DFT results

V$_{6}$Fe$_{7}$ in R-3m, No. 166 was studied in DFT-r2SCAN, where its electrons per atom (filled shells, V 3d) equals 3.9, its band centre from the Fermi level (filled shells, V 3d) equals -1.93 eV, its electrons per atom (filled shells, Fe 3d) equals 6.8 and its band centre from the Fermi level (filled shells, Fe 3d) equals -2.69 eV.

TiCoNiRh in Pmmm, No. 47 was studied in DFT-r2SCAN, where its electrons per atom (filled shells, Rh 4d) equals 8.4 and its band centre from the Fermi level (filled shells, Rh 4d) equals -3.13 eV.

Within r²SCAN+rVV10, TlGdSe$_{2}$ in R-3m, No. 166 is found to have an electrons per atom (filled shells, Se 4p) of 4.6 and a band centre from the valence band top (filled shells, Se 4p) of -2.54 eV.

Within DFT-r2SCAN, ScMnNiP$_{2}$ in I-4m2, No. 119 is found to have an electrons per atom (filled shells, Sc 3d) of 2.0, a band centre from the Fermi level (filled shells, Sc 3d) of -2.75 eV, an electrons per atom (filled shells, Mn 3d) of 6.0, a band centre from the Fermi level (filled shells, Mn 3d) of -2.56 eV, an electrons per atom (filled shells, Ni 3d) of 8.9 and a band centre from the Fermi level (filled shells, Ni 3d) of -2.59 eV.

Mg$_{2}$Rh$_{2}$Ga in P4/mbm, No. 127 was studied in DFT-r2SCAN, where its electrons per atom (filled shells, Rh 4d) equals 8.7, its band centre from the Fermi level (filled shells, Rh 4d) equals -2.65 eV, its electrons per atom (filled shells, Ga 4s) equals 1.3, its band centre from the Fermi level (filled shells, Ga 4s) equals -7.13 eV, its electrons per atom (filled shells, Ga 4p) equals 2.5 and its band centre from the Fermi level (filled shells, Ga 4p) equals -3.51 eV.

Within r²SCAN+rVV10, K$_{3}$PaSe$_{8}$ in I-42m, No. 121 is found to have an electrons per atom (filled shells, K 3p) of 6.0, a band centre from the valence band top (filled shells, K 3p) of -13.83 eV, an electrons per atom (filled shells, Pa 6d) of 2.8, an electrons per atom (filled shells, Pa 5f) of 1.7, a band centre from the valence band top (filled shells, Pa 5f) of -1.52 eV and an electrons per atom (filled shells, Se 4p) of 4.4.

Zr$_{2}$CoSn$_{2}$ in C2/m, No. 12 was studied in DFT-r2SCAN, where its electrons per atom (filled shells, Zr 4d) equals 3.1, its band centre from the Fermi level (filled shells, Zr 4d) equals -1.95 eV, its electrons per atom (filled shells, Co 3d) equals 7.9, its band centre from the Fermi level (filled shells, Co 3d) equals -2.04 eV, its electrons per atom (filled shells, Sn 5s) equals 1.3 and its band centre from the Fermi level (filled shells, Sn 5s) equals -8.09 eV.

Within DFT-r2SCAN, TaV$_{3}$Ru$_{6}$ in P2$_{1}$/m, No. 11 is found to have an electrons per atom (filled shells, Ta 5d) of 3.8, a band centre from the Fermi level (filled shells, Ta 5d) of -2.99 eV, an electrons per atom (filled shells, V 3d) of 3.8, a band centre from the Fermi level (filled shells, V 3d) of -2.88 eV, an electrons per atom (filled shells, Ru 4d) of 7.3 and a band centre from the Fermi level (filled shells, Ru 4d) of -3.20 eV.

FeBi$_{2}$ in I4/mcm, No. 140 was studied in DFT-r2SCAN, where its electrons per atom (filled shells, Fe 3d) equals 6.7, its band centre from the Fermi level (filled shells, Fe 3d) equals -2.85 eV, its electrons per atom (filled shells, Bi 6s) equals 1.9, its band centre from the Fermi level (filled shells, Bi 6s) equals -11.10 eV, its electrons per atom (filled shells, Bi 6p) equals 3.3 and its band centre from the Fermi level (filled shells, Bi 6p) equals -3.30 eV.

Eu$_{2}$MgReO$_{6}$ in P2$_{1}$/c, No. 14 was studied in DFT-r2SCAN, where its electrons per atom (filled shells, Eu 5d) equals 1.0, its band centre from the Fermi level (filled shells, Eu 5d) equals -5.11 eV, its electrons per atom (filled shells, Eu 4f) equals 6.6, its band centre from the Fermi level (filled shells, Eu 4f) equals -0.53 eV, its electrons per atom (filled shells, Re 5d) equals 4.3 and its band centre from the Fermi level (filled shells, Re 5d) equals -5.31 eV.

Pb$_{2}$CuPuO$_{8}$ in C2/m, No. 12 was studied in r²SCAN+U, where its electrons per atom (filled shells, Pb 6s) equals 1.0, its band centre from the valence band top (filled shells, Pb 6s) equals -7.47 eV, its electrons per atom (filled shells, Pb 6p) equals 0.8, its band centre from the valence band top (filled shells, Pb 6p) equals -3.88 eV, its electrons per atom (filled shells, Cu 3d) equals 9.2 and its band centre from the valence band top (filled shells, Cu 3d) equals -3.56 eV.

Within r²SCAN+rVV10, Rb$_{2}$AuSbBr$_{6}$ in P1, No. 1 is found to have an electrons per atom (filled shells, Rb 4p) of 6.0, a band centre from the valence band top (filled shells, Rb 4p) of -10.24 eV, an electrons per atom (filled shells, Au 5d) of 9.7, a band centre from the valence band top (filled shells, Au 5d) of -2.45 eV, an electrons per atom (filled shells, Sb 5s) of 1.9 and a band centre from the valence band top (filled shells, Sb 5s) of -7.76 eV.

Sc$_{2}$BiSe in R-3m, No. 166 was studied in DFT-r2SCAN, where its electrons per atom (filled shells, Sc 3d) equals 1.9, its band centre from the Fermi level (filled shells, Sc 3d) equals -2.72 eV, its electrons per atom (filled shells, Bi 6s) equals 1.7, its band centre from the Fermi level (filled shells, Bi 6s) equals -11.40 eV, its electrons per atom (filled shells, Bi 6p) equals 4.0 and its band centre from the Fermi level (filled shells, Bi 6p) equals -2.80 eV.

Within r²SCAN+rVV10, TlPb$_{2}$InBr$_{6}$ in R3, No. 146 is found to have an electrons per atom (filled shells, Tl 6s) of 2.0, a band centre from the valence band top (filled shells, Tl 6s) of -3.88 eV, an electrons per atom (filled shells, Tl 6p) of 0.8, an electrons per atom (filled shells, Pb 6s) of 2.0, a band centre from the valence band top (filled shells, Pb 6s) of -6.89 eV and an electrons per atom (filled shells, Pb 6p) of 1.4.

Within r²SCAN+rVV10, Zn4MnTe5 in Cm is found to have an electrons per atom (filled shells, Zn 3d) of 10, a band centre from the valence band top (filled shells, Zn 3d) of -6.88 eV, an electrons per atom (filled shells, Mn 3d) of 5.4, a band centre from the valence band top (filled shells, Mn 3d) of -3.02 eV, an electrons per atom (filled shells, Te 5s) of 1.9 and a band centre from the valence band top (filled shells, Te 5s) of -11.11 eV.

CsK$_{2}$MoS$_{4}$ in Fmm2, No. 42 was studied in r²SCAN+rVV10, where its electrons per atom (filled shells, Cs 5p) equals 6.0, its band centre from the valence band top (filled shells, Cs 5p) equals -9.22 eV, its electrons per atom (filled shells, K 3p) equals 6.0, its band centre from the valence band top (filled shells, K 3p) equals -14.72 eV, its electrons per atom (filled shells, Mo 4d) equals 4.9 and its electrons per atom (filled shells, S 3p) equals 4.8.

Within r²SCAN+rVV10, Se₄Tl₄U in C2/m, no. 12 is found to have an electrons per atom (filled shells, Tl 6s) of 1.8, a band centre from the valence band top (filled shells, Tl 6s) of -5.08 eV, an electrons per atom (filled shells, Tl 6p) of 1.1, an electrons per atom (filled shells, U 6d) of 2.3, an electrons per atom (filled shells, U 5f) of 2.9 and a band centre from the valence band top (filled shells, U 5f) of -0.80 eV.

Within r²SCAN+U, CuNiAuO$_{4}$ in Imma, No. 74 is found to have an electrons per atom (filled shells, Cu 3d) of 9.6, a band centre from the Fermi level (filled shells, Cu 3d) of -1.85 eV, an electrons per atom (filled shells, Ni 3d) of 8.2, a band centre from the Fermi level (filled shells, Ni 3d) of -3.20 eV, an electrons per atom (filled shells, Au 5d) of 8.4 and a band centre from the Fermi level (filled shells, Au 5d) of -6.07 eV.

Within DFT-r2SCAN, YIrF7 in P21/c is found to have an electrons per atom (filled shells, Y 4d) of 0.9, a band centre from the valence band top (filled shells, Y 4d) of -5.02 eV, an electrons per atom (filled shells, Ir 5d) of 6.4, a band centre from the valence band top (filled shells, Ir 5d) of -3.19 eV, an electrons per atom (filled shells, F 2p) of 5.5 and a band centre from the valence band top (filled shells, F 2p) of -4.44 eV.

Within DFT-r2SCAN, TiNb$_{4}$Rh$_{5}$ in P4/mmm, No. 123 is found to have an electrons per atom (filled shells, Ti 3d) of 2.8, a band centre from the Fermi level (filled shells, Ti 3d) of -2.93 eV, an electrons per atom (filled shells, Nb 4d) of 4.1, a band centre from the Fermi level (filled shells, Nb 4d) of -2.43 eV, an electrons per atom (filled shells, Rh 4d) of 8.2 and a band centre from the Fermi level (filled shells, Rh 4d) of -3.13 eV.

Within DFT-r2SCAN, Yb$_{2}$(CN$_{2}$)$_{3}$ in R-3c, No. 167 is found to have an electrons per atom (filled shells, N 2p) of 3.9 and a band centre from the valence band top (filled shells, N 2p) of -3.29 eV.

Rb4Ac3PuS8 in R-3m was studied in r²SCAN+rVV10, where its electrons per atom (filled shells, Pu 5f) equals 5.3, its band centre from the valence band top (filled shells, Pu 5f) equals -0.59 eV, its electrons per atom (filled shells, S 3p) equals 4.8 and its band centre from the valence band top (filled shells, S 3p) equals -2.31 eV.

MnVAsO6 in P-31c was studied in r²SCAN+U, where its electrons per atom (filled shells, As 4p) equals 1.1, its band centre from the valence band top (filled shells, As 4p) equals -6.76 eV, its electrons per atom (filled shells, O 2p) equals 4.9 and its band centre from the valence band top (filled shells, O 2p) equals -3.95 eV.

Within r²SCAN+U, TlBe2VF8 in R-3 is found to have an electrons per atom (filled shells, Tl 6s) of 1.9, a band centre from the valence band top (filled shells, Tl 6s) of -2.29 eV, an electrons per atom (filled shells, Tl 6p) of 0.3, a band centre from the valence band top (filled shells, Tl 6p) of -3.55 eV, an electrons per atom (filled shells, V 3d) of 2.9 and a band centre from the valence band top (filled shells, V 3d) of -2.20 eV.